| formula | symmetry | case | theory | surface ionisation energy [eV] |
|---|---|---|---|---|
| MgAlH5 | C2221 | (001) surface | r2SCAN meta-GGA | 6.42 |